Computed values

## gallium aluminum arsenide Ga2AlAs3 (space group Imm2)
SevenNet-l3i5 (machine-learned potential) results
unit cell volume: 285.8 Å³
number of formula units Z: 2
volume per atom: 23.81 Å³

## V2Ru3Cu (space group P4/mmm)
r2SCAN+rVV10 results
unit cell volume: 78.35 Å³
number of formula units Z: 1
volume per atom: 13.06 Å³

## antiperovskite Yb3SnO (space group Pm-3m)
r2SCAN+rVV10 results
unit cell volume (Z = 1): 105.9 Å³

## rock-salt CsI
PBEsol results
unit cell volume: 446.9 Å³
number of formula units Z: 4

## vacancy-ordered double perovskite Cs2PtCl6
PET-MAD-S 1.6 (machine-learned potential) results
unit cell volume (Z = 4): 1105 Å³

## Rh6AuGe3As (space group P-6m2)
r²SCAN results
unit cell volume: 164.9 Å³
number of atoms in the cell: 11
volume per atom: 14.99 Å³

## YScPd2 intermetallic (space group Immm)
PBEsol results
unit cell volume (Z = 2): 153.1 Å³
volume per atom: 19.14 Å³

## lithium niobate-type ZnGeO3
MACE-MPA-0 (machine-learned potential) results
unit cell volume (hexagonal axes): 298.3 Å³
number of formula units Z: 6
volume per atom: 9.942 Å³

## Cl (space group I4/mmm)
vdW-DF3-opt1 results
unit cell volume (2 atoms): 43.77 Å³

## Fe3Co4Ga intermetallic (space group P4/mmm)
r²SCAN results
unit cell volume: 91.76 Å³
number of formula units Z: 1

## NbCoB (space group P4/nmm)
r²SCAN results
unit cell volume: 66.06 Å³
number of formula units Z: 2

## potassium rhenium fluoride K2ReF6 (space group Fm-3m)
r²SCAN results
unit cell volume (36 atoms): 581.8 Å³